Within r2SCAN+D4, Zn3Al (space group C2/m) (+1% biaxial strain in the (010) plane) (remark: doubtful: the k-mesh, or the interpolation on it, may be too coarse) is found to have a strain energy Es of 1.631 meV/atom and a mean in-plane stress (negative in compression) of 1.505 GPa.